crystal, space group, case, theory, remark, defect formation enthalpy ΔH_f [eV]
Ge2Si5Sn5, P1, "neutral germanium-site vacancy (V_Ge) (next to 2 Si and 2 Sn), 24-atom cell, from the pure elements", DFT (PBEsol), doubtful, 1.52
BaAl4O7, Pmn21, "neutral Al vacancy, site 4b at 0.25 0.18 0.47, Al-rich", r2SCAN meta-GGA, -, 11.67
Ti3AuC, Cmcm, "neutral Au vacancy, 30-atom cell, from the pure elements", r²SCAN+SOC, doubtful: it includes the strain energy of another functional's geometry, 2.77
Hf2S3Se, Pm, "neutral interstitial selenium (Se_i), 24-atom cell, from the pure elements", HSE06+D3(BJ), doubtful: it includes the strain energy of another functional's geometry, 1.56
Pb3Se3SnTe, P4mm, "neutral lead-site vacancy (V_Pb) (site 2 of 3), 32-atom cell, from the pure elements", rVV10, -, 1.78
HfS2Sn, R-3m, "neutral hafnium-site vacancy (V_Hf), 36-atom cell, from the pure elements", AM05, doubtful: it includes the strain energy of another functional's geometry, 3.78
Ba3Pt7Pd2, C2/m, "neutral Ba interstitial, 36-atom cell, from the pure elements", r2SCAN meta-GGA, doubtful: a label or description may not fit the structure that was computed, 3.50
LaCuO3, R-3c, "neutral La vacancy, La-rich", r2SCAN meta-GGA, -, 12.31
PdSe6WZr, -, "neutral tungsten on the selenium site (W_Se) (site 3 of 6) in a sheet, 27-atom cell, from the pure elements", r²SCAN+SOC, doubtful: it includes the strain energy of another functional's geometry, 2.75
C2Hf2NTi, P3m1, "neutral carbon on the nitrogen site (C_N), 24-atom cell, from the pure elements", HSE06 hybrid DFT, doubtful: it includes the strain energy of another functional's geometry, 1.62
MgMnRh2, P4/mmm, "neutral Rh-on-Mg antisite, 32-atom cell, from the pure elements", DFT (PBEsol), -, 2.05
Hf4SSe9Ta, P1, "neutral selenium-site vacancy (V_Se) (site 8 of 9), 30-atom cell, from the pure elements", optB88-vdW, doubtful: it includes the strain energy of another functional's geometry, 2.91
CeHf3O8, P1, "neutral cerium-site vacancy (V_Ce), Ce-rich", r2SCAN meta-GGA, -, 15.05
MoNi4Si4Ti3, Pm, "neutral titanium-site vacancy (V_Ti) (site 2 of 3), 24-atom cell, from the pure elements", SevenNet-l3i5 (machine-learned potential), -, 2.60
EuS2Tl, R-3m, "neutral thallium-site vacancy (V_Tl), Tl-rich", r²SCAN+rVV10, -, 2.00
In2PdSr, Cmcm, "neutral strontium-site vacancy (V_Sr), Sr-rich", r2SCAN meta-GGA, -, 2.43